First-principles data

According to r2SCAN, Pt$_4$Sc$_7$La$_3$ [C2/m, No. 12] has an average partial charge on lanthanum by Bader partitioning of 1.05 e, an average partial charge on scandium by Bader partitioning of 1.12 e and an average partial charge on platinum by Bader partitioning of -2.76 e. According to r2SCAN, Zn$_2$Ir$_4$FeGe [P4/mmm, No. 123] has an average partial charge on iron by Bader partitioning of 0.91 e, an average partial charge on iridium by Bader partitioning of -0.73 e, an average partial charge on zinc by Bader partitioning of 0.63 e and an average partial charge on germanium by Bader partitioning of 0.75 e. At the r2SCAN level, AmY$_6$O$_{12}$ [R$\bar{3}$, No. 148] shows an average partial charge on yttrium by Bader partitioning of 2.24 e, an average partial charge on americium by Bader partitioning of 2.52 e and an average partial charge on oxygen by Bader partitioning of -1.33 e. At the r2SCAN level, Au$_2$CaSr [P4/mmm, No. 123] shows an average partial charge on strontium by Bader partitioning of 1.34 e, an average partial charge on calcium by Bader partitioning of 1.39 e and an average partial charge on gold by Bader partitioning of -1.37 e. At the r2SCAN level, Ga3PtRhSc3Ge [#174] shows an average partial charge on scandium by Bader partitioning of 1.61 e, an average partial charge on rhodium by Bader partitioning of -1.41 e, an average partial charge on platinum by Bader partitioning of -2.01 e, an average partial charge on gallium by Bader partitioning of 0.04 e and an average partial charge on germanium by Bader partitioning of -1.52 e. At the r2SCAN level, Zn$_5$Ag$_4$Sr$_2$ [Fmmm, No. 69] shows an average partial charge on strontium by Bader partitioning of 1.38 e, an average partial charge on silver by Bader partitioning of -0.61 e and an average partial charge on zinc by Bader partitioning of -0.07 e. According to r2SCAN+rVV10, CdC$_2$O$_4$·3H$_2$O [P$\bar{1}$, No. 2] has an average partial charge on cadmium by Bader partitioning of 1.44 e, an average partial charge on hydrogen by Bader partitioning of 0.63 e, an average partial charge on carbon by Bader partitioning of 1.76 e and an average partial charge on oxygen by Bader partitioning of -1.25 e. At the r2SCAN level, RuNbSi [Pnma, No. 62] shows an average partial charge on niobium by Bader partitioning of 1.26 e, an average partial charge on ruthenium by Bader partitioning of -1.10 e and an average partial charge on silicon by Bader partitioning of -0.16 e. At the r2SCAN+rVV10 level, Al$_2$CaSr$_2$Sb$_4$ [C2/m, No. 12] shows an average partial charge on strontium by Bader partitioning of 1.43 e, an average partial charge on calcium by Bader partitioning of 1.40 e, an average partial charge on aluminum by Bader partitioning of 1.61 e and an average partial charge on antimony by Bader partitioning of -1.87 e. At the r2SCAN+rVV10 level, NaAuTe2 [P21/c] shows an average partial charge on sodium by Bader partitioning of 0.84 e, an average partial charge on gold by Bader partitioning of -0.23 e and an average partial charge on tellurium by Bader partitioning of -0.30 e. According to r2SCAN, Zn$_5$ZrHf$_4$ [P4/mmm, No. 123] has an average partial charge on hafnium by Bader partitioning of 1.07 e, an average partial charge on zirconium by Bader partitioning of 1.08 e and an average partial charge on zinc by Bader partitioning of -1.07 e. According to r2SCAN, Zr3NiPt2ZnIn2 [Amm2] has an average partial charge on zirconium by Bader partitioning of 1.68 e, an average partial charge on nickel by Bader partitioning of -0.89 e, an average partial charge on platinum by Bader partitioning of -1.95 e, an average partial charge on zinc by Bader partitioning of -0.14 e and an average partial charge on indium by Bader partitioning of -0.06 e. According to r2SCAN, LaP5O14 [Pmna] has an average partial charge on lanthanum by Bader partitioning of 2.43 e, an average partial charge on phosphorus by Bader partitioning of 3.88 e and an average partial charge on oxygen by Bader partitioning of -1.56 e. According to r2SCAN, V8GaC4 [C2/m] has an average partial charge on vanadium by Bader partitioning of 1.04 e, an average partial charge on gallium by Bader partitioning of -0.83 e and an average partial charge on carbon by Bader partitioning of -1.88 e. At the r2SCAN+rVV10 level, C$_{11}$H$_{12}$N$_2$O [P2$_1$, No. 4] shows an average partial charge on carbon by Bader partitioning of 0.20 e, an average partial charge on hydrogen by Bader partitioning of 0.06 e, an average partial charge on oxygen by Bader partitioning of -1.24 e and an average partial charge on nitrogen by Bader partitioning of -0.89 e. At the r2SCAN level, NbWMoMn [F-43m] shows an average partial charge on niobium by Bader partitioning of 0.87 e, an average partial charge on tungsten by Bader partitioning of -0.22 e, an average partial charge on molybdenum by Bader partitioning of -0.34 e and an average partial charge on manganese by Bader partitioning of -0.31 e. According to r2SCAN, Os$_4$CeB$_4$ [P4$_2$/n, No. 86] has an average partial charge on cerium by Bader partitioning of 1.67 e, an average partial charge on osmium by Bader partitioning of -0.25 e and an average partial charge on boron by Bader partitioning of -0.16 e. At the r2SCAN level, MnLa$_2$O$_2$Se$_2$ [Cmc2$_1$, No. 36] shows an average partial charge on lanthanum by Bader partitioning of 2.03 e, an average partial charge on manganese by Bader partitioning of 1.20 e, an average partial charge on oxygen by Bader partitioning of -1.35 e and an average partial charge on selenium by Bader partitioning of -1.28 e. According to r2SCAN, ZnAt$_2$O$_6$ [P2$_1$, No. 4] has an average partial charge on zinc by Bader partitioning of 1.43 e, an average partial charge on astatine by Bader partitioning of 2.77 e and an average partial charge on oxygen by Bader partitioning of -1.16 e. According to r2SCAN+rVV10, RbLiZnBr4 [P21/m] has an average partial charge on rubidium by Bader partitioning of 0.86 e, an average partial charge on lithium by Bader partitioning of 0.90 e, an average partial charge on zinc by Bader partitioning of 1.01 e and an average partial charge on bromine by Bader partitioning of -0.69 e. At the r2SCAN level, Al$_{12}$Ru$_4$Y$_3$ [P6$_3$/mmc, No. 194] shows an average partial charge on yttrium by Bader partitioning of 1.54 e, an average partial charge on ruthenium by Bader partitioning of -4.56 e and an average partial charge on aluminum by Bader partitioning of 1.14 e. According to r2SCAN+rVV10, AgRb$_2$AsS$_4$ [P$\bar{1}$, No. 2] has an average partial charge on rubidium by Bader partitioning of 0.83 e, an average partial charge on silver by Bader partitioning of 0.39 e, an average partial charge on arsenic by Bader partitioning of 1.19 e and an average partial charge on sulfur by Bader partitioning of -0.81 e. According to r2SCAN, AuAgLaSi$_2$ [I$\bar{4}$m2, No. 119] has an average partial charge on lanthanum by Bader partitioning of 1.58 e, an average partial charge on silver by Bader partitioning of -0.29 e, an average partial charge on gold by Bader partitioning of -0.93 e and an average partial charge on silicon by Bader partitioning of -0.18 e. At the r2SCAN+rVV10 level, Cs2P2S6 [Immm] shows an average partial charge on cesium by Bader partitioning of 0.83 e, an average partial charge on phosphorus by Bader partitioning of 1.73 e and an average partial charge on sulfur by Bader partitioning of -0.85 e.